Calculated properties

HSEsol predicts that Na2ThS3 (space group Immm, No. 71) has a calculated band gap of 3.21 eV.